According to DFT-r2SCAN, Ag3Au2Zn8 (space group R-3m) has a volume of 16 Å³/atom.

According to r²SCAN+rVV10 with HSE06 band edges, S on Br's site in PrOBr (space group P4/nmm) (remark: 4f levels left out) has a transition level below conduction band (+3/+2) of 5.42 eV, a transition level above valence band (+2/+1) of 0.84 eV, a transition level below conduction band (+2/+1) of 4.69 eV, a transition level above valence band (+1/0) of 1.36 eV and a transition level below conduction band (+1/0) of 4.16 eV.

According to r²SCAN+rVV10, HfNbTe4 (space group P2/m, #10) has a sizes of spin moments (with spin-orbit coupling, Nb) of 0.45 μB.

According to DFT-r2SCAN, Na6SnO5 (space group I4mm) has a volume of 13 Å³/atom.